{"compound": "KNiU2S4", "space_group": "Cmcm", "method": "DFT-r2SCAN", "sizes of spin moments (with spin-orbit coupling, Ni) [μB]": 0.18, "sizes of spin moments (with spin-orbit coupling, U) [μB]": 2.07, "net spin moment (with spin-orbit coupling) [μB per formula unit]": 4.76}
{"compound": "Sr3CoIrO6", "space_group": "R-3c", "method": "DFT-r2SCAN", "sizes of spin moments (with spin-orbit coupling, Co) [μB]": 2.62, "net spin moment (with spin-orbit coupling) [μB per formula unit]": 3.77}
{"compound": "Ba3MnSn2O9", "space_group": "P-3m1", "method": "r2SCAN+U", "sizes of spin moments (with spin-orbit coupling, Mn) [μB]": 2.69}
{"compound": "TaV2Sn", "space_group": "P4/mmm", "method": "DFT-r2SCAN", "sizes of spin moments (with spin-orbit coupling, V) [μB]": 1.40}
{"compound": "Sr2PtScO6", "space_group": "C2/m", "method": "DFT-r2SCAN", "sizes of spin moments (with spin-orbit coupling, Pt) [μB]": 0.06, "net spin moment (with spin-orbit coupling) [μB per formula unit]": 0.18}
{"compound": "Ra6EuCl2F12", "space_group": "P-6", "method": "DFT-r2SCAN", "sizes of spin moments (with spin-orbit coupling, Eu) [μB]": 6.70, "net spin moment (with spin-orbit coupling) [μB per formula unit]": 6.98}
{"compound": "TiTaPt2", "space_group": "P4/mmm", "method": "DFT-r2SCAN", "sizes of spin moments (with spin-orbit coupling, Ti) [μB]": 0.25}
{"compound": "LaCoSb", "space_group": "Cmcm", "method": "DFT-r2SCAN", "sizes of spin moments (with spin-orbit coupling, Co) [μB]": 1.57}
{"compound": "HfZrPdCu", "space_group": "Amm2", "method": "DFT-r2SCAN", "sizes of spin moments (with spin-orbit coupling, Zr) [μB]": 0.18}
{"compound": "Ce4AmN5", "space_group": "I4/mmm", "method": "DFT-r2SCAN", "sizes of spin moments (with spin-orbit coupling, Ce) [μB]": 0.53, "sizes of spin moments (with spin-orbit coupling, Am) [μB]": 5.48, "net spin moment (with spin-orbit coupling) [μB per formula unit]": 8.55}
{"compound": "YbMn(PO4)2", "space_group": "P-1", "method": "r2SCAN+U", "sizes of spin moments (with spin-orbit coupling, Yb) [μB]": 0.84, "sizes of spin moments (with spin-orbit coupling, Mn) [μB]": 3.30}
{"compound": "Cs2HgNbBr6", "space_group": "R-3m", "method": "r2SCAN+rVV10", "sizes of spin moments (with spin-orbit coupling, Nb) [μB]": 0.70, "net spin moment (with spin-orbit coupling) [μB per formula unit]": 1.00}